{"compound": "PdCoO2/ZnO (000-1) stack", "method": "r2SCAN with HSE06 band edges", "remark": "this method failed its lab check", "electron barrier [eV]": 1.79, "hole barrier [eV]": 0.71}
{"compound": "ordered Hf0.5Zr0.5O2", "space_group": "Pc, monoclinic", "system": "tantalum at the hafnium position, ordered alloy", "method": "r²SCAN", "remark": "some electrons of Ta_Hf(-3) may be the host's own", "metastable transition level above valence band (-2/-3) [eV]": 4.26}
{"compound": "Ta2Si", "space_group": "I4/mcm", "system": "neutral Ta vacancy, Ta-rich", "method": "r²SCAN", "formation energy [eV]": 3.27}
{"compound": "Pt7SnSi2", "space_group": "I4/mmm, tetragonal", "method": "HSE06", "calculated band gap [eV]": 0.00}
{"compound": "MgBeTe2", "space_group": "I-42d", "method": "HSE06+D3", "calculated least direct gap [eV]": 2.69, "calculated band gap with spin-orbit coupling [eV]": 2.41, "density [g/cm³]": 4.59, "energy above competing phases [meV/atom]": 70}
{"compound": "ZnNiRuO4", "space_group": "P4122, tetragonal", "method": "PBEsol+DMFT at 600 K", "magnetic ions' share of the states at the poorer edge of that gap [%]": 0.00}
{"compound": "CaMnInCl5", "space_group": "C2/c, monoclinic", "method": "r2SCAN+U+rVV10", "Curie Weiss temperature [K]": -2.0}
{"compound": "Ag8Sn3", "space_group": "C2/m, monoclinic", "method": "r²SCAN", "electrons per atom (filled shells, Ag 4d)": 9.8, "band centre from the Fermi level (filled shells, Ag 4d) [eV]": -5.13, "electrons per atom (filled shells, Sn 5s)": 1.7, "band centre from the Fermi level (filled shells, Sn 5s) [eV]": -7.40, "electrons per atom (filled shells, Sn 5p)": 3.1, "band centre from the Fermi level (filled shells, Sn 5p) [eV]": -3.39}